Computed values

[r2SCAN] BaZnBe2(BO3)2F2 in P-3, #147, evaluated at temperature T = 600 K: median speed (heat carriers along the worst direction) = 1.8 km/s, median lifetime (heat carriers along the worst direction) = 3.1 ps
[r2SCAN] BaMgTe2O7 in Ama2, #40, evaluated at temperature T = 300 K: median speed (heat carriers along the best direction) = 2.3 km/s, median lifetime (heat carriers along the best direction) = 7.0 ps
[r2SCAN] La2NSeF in C2/m, #12, evaluated at temperature T = 600 K: median speed (heat carriers along the worst direction) = 1.3 km/s, median lifetime (heat carriers along the worst direction) = 6.9 ps
[r2SCAN] Y2Ti2O5S2 in I4/mmm, #139, evaluated at temperature T = 300 K: median speed (heat carriers along the best direction) = 3.0 km/s, median lifetime (heat carriers along the best direction) = 5.9 ps
[r2SCAN+rVV10] AuS in C2/m, #12, evaluated at temperature T = 300 K: median speed (heat carriers along the worst direction) = 0.72 km/s, median lifetime (heat carriers along the worst direction) = 25 ps
[r2SCAN] PbAl2S4 in Cccm, #66, evaluated at temperature T = 300 K: median speed (heat carriers along the best direction) = 3.1 km/s, median lifetime (heat carriers along the best direction) = 1.4 ps
[r2SCAN] KLi2As in Pmmn, #59, evaluated at temperature T = 300 K: median speed (heat carriers along the best direction) = 2.1 km/s, median lifetime (heat carriers along the best direction) = 5.6 ps
[r2SCAN+rVV10] BaGd2Te4 in Pnma, at 600 K: median speed (heat carriers along the best direction) = 1.1 km/s, median lifetime (heat carriers along the best direction) = 5.6 ps
[r2SCAN] Cs2Al2O(PO4)2 in P-1, #2, evaluated at temperature T = 300 K: median speed (heat carriers) = 2.2 km/s, median lifetime (heat carriers) = 1.2 ps
[r2SCAN] Cs2NiFe(CN)6 in Fm-3m, #225, evaluated at temperature T = 300 K: median speed (heat carriers) = 3.2 km/s
[r2SCAN+rVV10] BiCuS2 in Pnma, #62, evaluated at temperature T = 300 K: median speed (heat carriers along the best direction) = 1.3 km/s, median lifetime (heat carriers along the best direction) = 31 ps
[r2SCAN+U] NiAu2GaO6 in C2/c, #15, evaluated at temperature T = 600 K: median speed (heat carriers along the best direction) = 2.1 km/s, median lifetime (heat carriers along the best direction) = 8.2 ps